TiW2Ga3 (space group Cmmm) by hybrid DFT (HSE06) -> cell volume V (Z = 2) 183.4 Å³
As4BeHgSn2 (space group I-4, tetragonal) by DFT (r2SCAN) -> cell volume (16 atoms) 403.3 Å³
GeIn4S4 (space group Pa-3, cubic) by r2SCAN+rVV10 -> unit cell volume (Z = 8) 1813 Å³
gadolinium oxide (space group Ia-3, cubic) by DFT-PBEsol -> unit-cell volume (Z = 16) 1232 Å³, volume per atom 15.40 Å³
BaPdGa (space group P21/c) by hybrid DFT (HSE06) -> cell volume (Z = 4) 333.1 Å³
BNaO6Si2 (space group P43, tetragonal) by DFT-PBEsol -> volume of the conventional unit cell (Z = 4) 462.8 Å³, volume per atom 11.57 Å³
Ag4AuCuTe8V2 (space group I-4m2, tetragonal) by DFT (r2SCAN) -> cell volume 993.8 Å³, number of atoms in the cell 32
INU (space group P4/nmm, tetragonal) by rVV10 -> unit cell volume 146.9 Å³, number of atoms in the cell 6, volume per atom 24.48 Å³